Q: What does vdW-DF2 give for 1T-TiSe2 (P-3m1)?
A: The conventional cell volume is 74.76 Å³ and the number of formula units Z is 1.

Q: What does vdW-DF3-opt2 give for Cl4 W1 (C2/m, No. 12)?
A: The volume of the conventional unit cell is 454.2 Å³ and the number of atoms in the cell is 20.

Q: What does r2SCAN+rVV10 give for 3R-NbS<sub>2</sub>?
A: The conventional cell volume (hexagonal axes) is 177.6 Å³ and the number of formula units Z is 3.

Task: estimate the DFT-r2SCAN result for Ac2Ir5B4 (Fmmm).
Answer: cell volume 661.3 Å³, number of formula units Z 4 and volume per atom 15.03 Å³

Q: What does DFT-r2SCAN give for In4 S1 Sb4 Zn1 (R3m, No. 160)?
A: The unit cell volume (hexagonal axes, Z = 3) is 972.4 Å³ and the volume per atom is 32.41 Å³.

Q: What does r2SCAN+U give for AgVO(AsO4) (P21/c)?
A: The unit cell volume is 389.8 Å³ and the number of formula units Z is 4.

Task: estimate the MS2 result for Co1 Cu1 W6 (Pm-3, No. 200) (remark: doubtful).
Answer: volume of the conventional unit cell (Z = 1) 114.9 Å³ and volume per atom 14.37 Å³

Task: estimate the DFT-r2SCAN result for Co1 Nb1 (Pnma, No. 62).
Answer: volume of the conventional unit cell (Z = 4) 114.7 Å³

Q: What does DFT-r2SCAN give for Au2 Ca5 Pt3 (P4/mmm, No. 123)?
A: The volume of the conventional unit cell (Z = 1) is 219.0 Å³.

Q: What does PBEsol+D3(BJ) give for Au3 Na1 Se2 (P-3m1, No. 164)?
A: The unit-cell volume (6 atoms) is 138.3 Å³.

Task: estimate the DFT-r2SCAN result for Al1 Ir1 Ta1 Tc1 (F-43m, No. 216).
Answer: cell volume (Z = 4) 238.4 Å³

Q: What does SevenNet-l3i5 (machine-learned potential) give for Al6 O13 Sr4 (I-43m, No. 217)?
A: The unit cell volume is 767.0 Å³ and the number of formula units Z is 2.

Task: estimate the MACE-MPA-0 (machine-learned potential) result for Cd2 Hg1 Mg1 Te4 (Cm, No. 8).
Answer: unit cell volume 582.0 Å³ and number of atoms in the cell 16

Q: What does DFT-r2SCAN give for Al2 Pt1 Y1 (Cmcm, No. 63)?
A: The unit-cell volume is 304.5 Å³ and the number of atoms in the cell is 16.

Q: What does DFT-PBE give for tetragonal TlS (I4/mcm, No. 140)?
A: The cell volume is 449.2 Å³, the number of atoms in the cell is 16 and the volume per atom is 28.08 Å³.

Task: estimate the DFT-PBEsol result for C1 P1 Sc3 (Cmcm, No. 63).
Answer: cell volume (Z = 4) 322.2 Å³